Computed values

compound & space group & theory & result \\
\hline
monoclinic RhTeI & C2/m, no. 12 & r2SCAN+rVV10 & magnitude of the I quadrupole coupling constant 241 MHz; highest I NQR frequency 71.9 MHz \\
hexagonal ScRuGe & P-62m, no. 189 & r2SCAN meta-GGA & magnitude of the Ru quadrupole coupling constant 89.5 MHz; highest Ru NQR frequency 26.3 MHz \\
hexagonal ordered Hf0.5Zr0.5P & P6_3mc, no. 186 & r2SCAN meta-GGA & magnitude of the Zr quadrupole coupling constant 13.6 MHz; highest Zr NQR frequency 4.08 MHz \\
ScHf2Pd4Ge4 & Immm & r2SCAN meta-GGA & magnitude of the Hf quadrupole coupling constant 766 MHz; highest Hf NQR frequency 152 MHz; electric field gradient Vzz at Pd -3.05 ×10²¹ V/m²; palladium electric field gradient (EFG) asymmetry parameter 0.38; magnitude of the Pd quadrupole coupling constant 48.7 MHz; highest Pd NQR frequency 14.2 MHz \\
tetragonal La2ScTe2S2 & I4/mmm, no. 139 & r2SCAN+rVV10 & magnitude of the S quadrupole coupling constant 8.73 MHz; highest S NQR frequency 4.38 MHz \\
orthorhombic BaInF5 & P2_12_12_1, no. 19 & r2SCAN meta-GGA & magnitude of the In quadrupole coupling constant 152 MHz; highest In NQR frequency 23.7 MHz \\
monoclinic ZrNbTe4 & C2/m, no. 12 & r2SCAN+rVV10 & magnitude of the Nb quadrupole coupling constant 49.9 MHz; highest Nb NQR frequency 8.22 MHz \\
Mn2AsTe2 & R-3m & r2SCAN+rVV10 & magnitude of the As quadrupole coupling constant 20.5 MHz; highest As NQR frequency 10.3 MHz; electric field gradient Vzz at Te -5.87 ×10²¹ V/m²; tellurium electric field gradient (EFG) asymmetry parameter 0.00 \\
monoclinic Ba2ZnSi2S7 & C2/c, no. 15 & r2SCAN+rVV10 & magnitude of the Zn quadrupole coupling constant 7.54 MHz; highest Zn NQR frequency 2.17 MHz; electric field gradient Vzz at Si 3.32 ×10²¹ V/m²; silicon electric field gradient (EFG) asymmetry parameter 0.64 \\
double perovskite Sr2ZnMoO6 & I4/m, no. 87 & r2SCAN meta-GGA & magnitude of the Zn quadrupole coupling constant 1.92 MHz; highest Zn NQR frequency 0.577 MHz; electric field gradient Vzz at Mo 1.40 ×10²¹ V/m²; molybdenum electric field gradient (EFG) asymmetry parameter 0.00; magnitude of the Mo quadrupole coupling constant 0.746 MHz; highest Mo NQR frequency 0.224 MHz \\
orthorhombic Ag2ScAsSe4 & Imma, no. 74 & r2SCAN meta-GGA & magnitude of the As quadrupole coupling constant 14.3 MHz; highest As NQR frequency 8.02 MHz \\
triclinic C6H20BGaO & P-1, no. 2 & r2SCAN+rVV10 & magnitude of the B quadrupole coupling constant 1.07 MHz; highest B NQR frequency 0.610 MHz; electric field gradient Vzz at O -19.7 ×10²¹ V/m²; oxygen electric field gradient (EFG) asymmetry parameter 0.64; magnitude of the O quadrupole coupling constant 12.2 MHz; highest O NQR frequency 3.43 MHz \\
monoclinic Tl2PbHfTe4 & C2/c, no. 15 & r2SCAN+rVV10 & magnitude of the Hf quadrupole coupling constant 164 MHz; highest Hf NQR frequency 33.0 MHz \\
orthorhombic SrMgF4 & Cmc2_1, no. 36 & r2SCAN meta-GGA & magnitude of the Mg quadrupole coupling constant 0.810 MHz; highest Mg NQR frequency 0.240 MHz \\
orthorhombic NaHgAs & Fddd, no. 70 & r2SCAN+rVV10 & magnitude of the As quadrupole coupling constant 150 MHz; highest As NQR frequency 79.4 MHz \\
rhombohedral CaPd4Zn2In & R-3m, no. 166 & r2SCAN meta-GGA & magnitude of the Zn quadrupole coupling constant 1.24 MHz; highest Zn NQR frequency 0.372 MHz; electric field gradient Vzz at In -3.55 ×10²¹ V/m²; indium electric field gradient (EFG) asymmetry parameter 0.00; magnitude of the In quadrupole coupling constant 66.2 MHz; highest In NQR frequency 11.0 MHz \\
tetragonal SrCa2Pt2 & P4/mbm, no. 127 & r2SCAN meta-GGA & magnitude of the Ca quadrupole coupling constant 3.26 MHz; highest Ca NQR frequency 0.698 MHz \\
rhombohedral RbCo2RhCl8 & R-3, no. 148 & r2SCAN+U+rVV10 & magnitude of the Co quadrupole coupling constant 12.4 MHz; highest Co NQR frequency 2.67 MHz; electric field gradient Vzz at Rh -0.76 ×10²¹ V/m²; rhodium electric field gradient (EFG) asymmetry parameter 0.00 \\
hexagonal Ta2AlB6 & P6/mmm, no. 191 & r2SCAN meta-GGA & magnitude of the Al quadrupole coupling constant 2.79 MHz; highest Al NQR frequency 0.838 MHz; electric field gradient Vzz at B 0.31 ×10²¹ V/m²; boron electric field gradient (EFG) asymmetry parameter 0.98; magnitude of the B quadrupole coupling constant 0.300 MHz; highest B NQR frequency 0.172 MHz \\
orthorhombic CaZn2Al5 & Immm, no. 71 & r2SCAN meta-GGA & magnitude of the Zn quadrupole coupling constant 4.21 MHz; highest Zn NQR frequency 1.16 MHz \\
Ba3Ga2TiO8 & P-3m1 & r2SCAN meta-GGA & magnitude of the Ti quadrupole coupling constant 3.70 MHz; highest Ti NQR frequency 0.792 MHz \\
tetragonal LiCaPaF8 & I-4, no. 82 & r2SCAN meta-GGA & magnitude of the Ca quadrupole coupling constant 0.655 MHz; highest Ca NQR frequency 0.140 MHz; electric field gradient Vzz at Pa -49.5 ×10²¹ V/m²; protactinium electric field gradient (EFG) asymmetry parameter 0.00 \\
trigonal LiBiCdF6 & P-31c, no. 163 & r2SCAN meta-GGA & magnitude of the Bi quadrupole coupling constant 33.4 MHz; highest Bi NQR frequency 5.57 MHz; electric field gradient Vzz at Cd 3.93 ×10²¹ V/m²; cadmium electric field gradient (EFG) asymmetry parameter 0.00; electric field gradient Vzz at F 6.35 ×10²¹ V/m²; fluorine electric field gradient (EFG) asymmetry parameter 0.76 \\
monoclinic CuNb(PO4)2 & P2_1/m, no. 11 & r2SCAN meta-GGA & magnitude of the Nb quadrupole coupling constant 97.6 MHz; highest Nb NQR frequency 16.1 MHz \\